First-principles data

compound; symmetry; system; functional; result
In2Al3As3Sb2; Imm2; -; r2SCAN; ΔH_f -0.38 eV/atom
RhSn2; I4/mcm; -2% biaxial strain in the (110) plane; BLYP; N(E) within ~0.2 eV of E_F 0.383 states/eV per atom
SrPdSb; P63/mmc; -; r2SCAN; bulk modulus B 60 GPa
Cu2ZnSnTe2Se2; C2; -; HSE06; calculated band gap E_g 0.56 eV